[MACE-MPA-0+D3(BJ) (machine-learned potential)] SrO2 (Cmcm), cell parameters taken from CaO2: lowest optical phonon frequency at Γ (imaginary shown as negative) = 105.3 cm^-1
[HISS] SnCoMnZr (F-43m): lowest optical phonon frequency at Γ (imaginary shown as negative) = 205.9 cm^-1
[PET-OMAD-S+D3(BJ) (machine-learned potential)] ordered Ga0.8Al0.2As0.6Sb0.4 (R3m), +1.2% biaxial strain parallel to (10-10): lowest optical phonon frequency at Γ (imaginary shown as negative) = 33.63 cm^-1
[PBEsol] GaMnRu2 (Fm-3m), cell parameters taken from Co2MnGa: lowest optical phonon frequency at Γ (imaginary shown as negative) = 294.4 cm^-1
[PBEsol] AuAgPt2 (P2/m), +2% biaxial strain parallel to (001): lowest optical phonon frequency at Γ (imaginary shown as negative) = 74.76 cm^-1
[r2SCAN+rVV10] GeVTe3 (R-3): lowest optical phonon frequency at Γ (imaginary shown as negative) = 24.74 cm^-1
[PET-OMat-S (machine-learned potential)] Ru2NiAl3 (P-3m1), at 2.5 GPa: lowest optical phonon frequency at Γ (imaginary shown as negative) = 185.1 cm^-1
[PET-OMat-S (machine-learned potential)] MoTa2 (Fmmm): lowest optical phonon frequency at Γ (imaginary shown as negative) = 92.44 cm^-1
[r²SCAN] Au5Pt (C2/m): lowest optical phonon frequency at Γ (imaginary shown as negative) = 57.86 cm^-1
[PBEsol] PtNiSb2 (P-3m1): lowest optical phonon frequency at Γ (imaginary shown as negative) = 83.43 cm^-1
[r²SCAN] CuLu2O4 (Cmce), cell parameters taken from La2CuO4: lowest optical phonon frequency at Γ (imaginary shown as negative) = -191.9 cm^-1
[PBEsol] Ti4W (R-3m): lowest optical phonon frequency at Γ (imaginary shown as negative) = 66.59 cm^-1